First-principles data

hexagonal KBC (P6$_3$/mmc) / r2SCAN / unit cell volume 69.37 Å³ / number of atoms in the cell 6